Task: estimate the DFT-PBEsol result for monoclinic RhSr₂Zn (P2₁/m, No. 11).
Answer: unit cell volume 217.2 Å³ and number of atoms in the cell 8

Q: What does DFT-HSE06 give for ScSiO (R-3m)?
A: The unit-cell volume (hexagonal axes) is 262.7 Å³, the number of formula units Z is 6 and the volume per atom is 14.60 Å³.

Task: estimate the DFT-PBEsol result for Zn2SeTe (R3m).
Answer: volume of the conventional unit cell (hexagonal axes) 301.8 Å³, number of formula units Z 3 and volume per atom 25.15 Å³

Task: estimate the DFT-PBE result for WN (C2/m).
Answer: conventional cell volume 95.36 Å³, number of formula units Z 4 and volume per atom 11.92 Å³

Q: What does PET-MAD-S 1.6 (machine-learned potential) give for BaHgPH (P4/nmm)?
A: The cell volume is 177.0 Å³, the number of atoms in the cell is 8 and the volume per atom is 22.12 Å³.

Q: What does EAM (force field) give for monoclinic Co₃Ni₈Pd (C2/m, No. 12)?
A: The unit cell volume is 272.1 Å³ and the number of atoms in the cell is 24.

Q: What does DFT-PBEsol give for rhombohedral Cr₃Li₂O₈S (R3̄m, No. 166)?
A: The unit-cell volume (hexagonal axes) is 411.7 Å³ and the number of atoms in the cell is 42.

Task: estimate the r2SCAN+rVV10 result for orthorhombic Br₃CsLi₂ (Cmc2₁, No. 36).
Answer: unit cell volume (24 atoms) 718.6 Å³

Task: estimate the MACE-MPA-0 (machine-learned potential) result for monoclinic Al₂As₅In₄N (Pm, No. 6).
Answer: volume of the conventional unit cell (12 atoms) 295.8 Å³

Task: estimate the PET-MAD-S 1.6 (machine-learned potential) result for orthorhombic AgSbTl₂ (Amm2, No. 38).
Answer: unit-cell volume 234.8 Å³ and number of formula units Z 2

Q: What does MACE-MPA-0 (machine-learned potential) give for tetragonal CeCo₂KO₆ (P4/mmm, No. 123)?
A: The volume of the conventional unit cell (Z = 1) is 112.3 Å³ and the volume per atom is 11.23 Å³.

Q: What does DFT-r2SCAN give for tetragonal strontium titanate (I4cm, No. 108)?
A: The cell volume is 238.8 Å³, the number of atoms in the cell is 20 and the volume per atom is 11.94 Å³.